Calculated properties

[PET-OMat-S (machine-learned potential)] Sr2Cu3AgTe4 (C222): conventional cell volume = 510.8 Å³, number of atoms in the cell = 20
[PBE] Tl5Cl4I (P4/mmm): conventional cell volume = 354.7 Å³, number of atoms in the cell = 10
[CHGNet 0.3.0 (machine-learned potential)] CaMnO3 (P63/mmc) (remark: not the ground state): conventional cell volume = 231.4 Å³, number of formula units Z = 4
[r2SCAN] LaPtHg6 (Cmmm): conventional cell volume (Z = 4) = 796.8 Å³, volume per atom = 24.90 Å³
[PET-OMAD-S (machine-learned potential)] MgScAu2 (P6_3/mmc): conventional cell volume (8 atoms) = 150.7 Å³, volume per atom = 18.83 Å³
[PBE+D3(BJ)] BaPbF2ClI (Pm): conventional cell volume (12 atoms) = 305.3 Å³, volume per atom = 25.44 Å³
[PBEsol] Hg2ZnS3 (P-3m1): conventional cell volume = 113.0 Å³, number of formula units Z = 1
[PET-OMAD-S (machine-learned potential)] MgHg2ZnTe4 (R3m): conventional cell volume (hexagonal axes) = 783.3 Å³, number of formula units Z = 3, volume per atom = 32.64 Å³
[PBEsol] MgCdSe2 (R3m): conventional cell volume (hexagonal axes) = 325.5 Å³, number of atoms in the cell = 12, volume per atom = 27.12 Å³
[r2SCAN] Sr3LiPd3 (Cmcm): conventional cell volume = 709.9 Å³, number of formula units Z = 4
[PBE] wurtzite InAs (P63mc): conventional cell volume (Z = 2) = 118.6 Å³, volume per atom = 29.64 Å³
[HSE06] Mn2InGe (P4/mmm) (remark: doubtful: it relaxed to a cell whose proportions differ from the given one's by over 8%): conventional cell volume (Z = 1) = 75.36 Å³
[PBEsol] Cd2HgZnS4 (Pmm2): conventional cell volume (8 atoms) = 186.7 Å³
[PET-OMAD-S (machine-learned potential)] Nb3VCN3 (Pmm2): conventional cell volume = 81.67 Å³, number of atoms in the cell = 8
[r2SCAN] AgTlI2 (I4/mcm): conventional cell volume (Z = 4) = 550.5 Å³
[PBE] P3N5 (Imm2): conventional cell volume = 164.8 Å³, number of formula units Z = 2
[PET-OMAD-S (machine-learned potential)] CsNaAuBi (Ama2): conventional cell volume (16 atoms) = 592.0 Å³, volume per atom = 37.00 Å³
[r²SCAN+U] FeV(PO4)2F2 (P-1): conventional cell volume = 166.9 Å³, number of formula units Z = 1
[r2SCAN] RhPtGe2 (Pmn2_1): conventional cell volume = 125.8 Å³, number of formula units Z = 2
[rVV10] V8Te3Se (I4mm): conventional cell volume = 441.5 Å³, number of formula units Z = 2
[r²SCAN+rVV10] Co2Zr2TaN5 (Cm): conventional cell volume (20 atoms) = 218.4 Å³, volume per atom = 10.92 Å³
[PBEsol] Ta3NbN4O4 (Cm): conventional cell volume = 321.7 Å³, number of formula units Z = 2, volume per atom = 13.41 Å³
[SevenNet-l3i5 (machine-learned potential)] AgCo5Al6 (Cmmm): conventional cell volume = 296.7 Å³, number of formula units Z = 2
[AM05] HfZrSi (P4/nmm): conventional cell volume = 111.5 Å³, number of formula units Z = 2